Computed values

r2SCAN+U predicts that monoclinic La2NiGaO6 (P21/c) has an electron mass (at 11° from the normal to the ab plane) of 0.96 m_e, an electron mass (along b) of 1.9 m_e and an electron mass (at 11° from a) of 6.4 m_e.